Simulation summary

ScZrInGa (P4mm, No. 99) | r2SCAN meta-GGA | magnetic moment: 0.1 Bohr magnetons per atom
VCu3Au4 (Pmma, No. 51) | r2SCAN meta-GGA | electronic density of states N(EF) with SO coupling: 0.34 per eV per atom
ScZr2InB (P4/mmm, No. 123) | r2SCAN meta-GGA | modulus of elasticity in shear: 83.7 GPa | Young modulus: 199 GPa | Poisson ratio: 0.19 | volumetric mass density: 5.81 g/cm3 | bulk modulus of elasticity: 107 GPa | universal anisotropy: 0.16
NiCoO2 (R-3m, No. 166) | HSE06 hybrid DFT | magnetic moment: 0.2 Bohr magnetons per atom
HfCuGe (P6_3/mmc, No. 194) | r2SCAN meta-GGA | ε2^inter(3 eV): 15 | ε2^inter(5 eV): 12
K2CuP (Cmcm, No. 63), at 300 K | r²SCAN+rVV10 | heat-carrier mean free path (median): 11 nm | median phonon group velocity (heat-carrying modes): 2.3 km s⁻¹ | median relaxation time τ of the heat carriers: 4.6 ps
SnGe4Si7 (P3m1, No. 156), +3% biaxial strain in the (0001) plane | GGA-PBEsol | volume: 23 Å^3/atom
dihafnium nitride (P4_2/mnm, No. 136) | r2SCAN meta-GGA (remark: elastically unstable) | 11 component of the elastic stiffness tensor in Voigt notation: 154 GPa | 12 component of the elastic stiffness tensor in Voigt notation: 333 GPa | 13 component of the elastic stiffness tensor in Voigt notation: 109 GPa | 33 component of the elastic stiffness tensor in Voigt notation: 423 GPa | 44 component of the elastic stiffness tensor in Voigt notation: 147 GPa | 66 component of the elastic stiffness tensor in Voigt notation: 132 GPa
Y6CoRh5 (Cmmm, No. 65) | r2SCAN meta-GGA | modulus of elasticity in shear: 42.9 GPa | Young modulus: 114 GPa | Poisson ratio: 0.32 | volumetric mass density: 7.70 g/cm3 | bulk modulus of elasticity: 108 GPa | universal anisotropy: 0.05
NiTa2Cl12 (P-1, No. 2) | MS-PBEl | magnetic moment: 0.1 Bohr magnetons per atom
double perovskite SFMO(1 0 1) (I4/m, No. 87), O termination above SrO, O and Mo and, on the other side, Fe termination above O | r2SCAN meta-GGA | mean E_surf: 1.19 J/m^2 | average isotropic surface stress (positive = tensile): -1.4 N/m
Y2AlF9 (P-3m1, No. 164) | HSE06 hybrid DFT | theoretical minimum direct band gap: 9.48 eV | theoretical band gap in the presence of spin-orbit coupling: 9.36 eV
NH4Ge3O4(BO4) (P-1) | r2SCAN meta-GGA | volume: 11 Å^3/atom
Fr2Au2Tl (C2/c, No. 15) | r2SCAN meta-GGA | average partial charge on francium by Bader partitioning: 0.70 e | average partial charge on gold by Bader partitioning: -0.73 e | average partial charge on thallium by Bader partitioning: 0.08 e
V2MoMn3 (P4/mmm, No. 123) | r2SCAN meta-GGA | real part of the relative permittivity at 633 nm: 4.8 | imaginary dielectric function ε2(633 nm): 19
RbPbIF2 (Cmcm, No. 63) | r2SCAN meta-GGA | average Bader volume of Rb: 25.9 Å3 | average Bader volume of Pb: 24.9 Å3 | average Bader volume of I: 51.3 Å3 | average Bader volume of F: 15.7 Å3
Cu2CdGeTeS3(1 1 -2) (Cm, No. 8) | r2SCAN meta-GGA | E_surf: 0.5 J/m^2
YGaTe2 (R-3m, No. 166) | r²SCAN+rVV10 | 11 component of the elastic stiffness tensor in Voigt notation: 68.0 GPa | 12 component of the elastic stiffness tensor in Voigt notation: 14.4 GPa | 13 component of the elastic stiffness tensor in Voigt notation: 23.5 GPa | 33 component of the elastic stiffness tensor in Voigt notation: 59.1 GPa | 44 component of the elastic stiffness tensor in Voigt notation: 38.1 GPa | 14 component of the elastic stiffness tensor in Voigt notation: 15.3 GPa
Zr13Fe2 (P-1) | r2SCAN meta-GGA | 45 component of the elastic stiffness tensor in Voigt notation: 1.8 GPa | 46 component of the elastic stiffness tensor in Voigt notation: -1.3 GPa | 56 component of the elastic stiffness tensor in Voigt notation: 1.2 GPa
ScZrSb2 (I4_1/amd, No. 141) | r²SCAN+rVV10 | zz component of the Sc electric-field-gradient tensor in its principal axis system: 0.21 ×10²¹ V/m² | ηQ(Sc): 0.00 | absolute value of eQV_zz/h at the scandium nucleus: 1.09 MHz | highest Sc NQR frequency: 0.234 MHz | zz component of the Zr electric-field-gradient tensor in its principal axis system: 0.25 ×10²¹ V/m² | ηQ(Zr): 0.00
K2HfH6 (P-62m, No. 189), interstitial K, in equilibrium with the phases into which the crystal would decompose | r²SCAN with HSE06 band edges | formation energy ΔEf with the Fermi level at the center of the bandgap: 2.34 eV
ZrAgZn2 (P4/mmm, No. 123), Cu atom occupying a Zn lattice site, 1 in 16 | GGA-PBEsol | substitution energy: 0.4 eV
chromium(II) bromide(1 0 0) (C2/m, No. 12), Br termination above Cr | r²SCAN+U+rVV10 | isotropic surface stress f (tensile positive): 0.2 N/m
amorphous Al0.61Si0.23Y0.16O1.615 | r²SCAN+rVV10 (remark: a learned potential made the glass) | ion-clamped dielectric constant: 2.77 | static dielectric constant: 8.35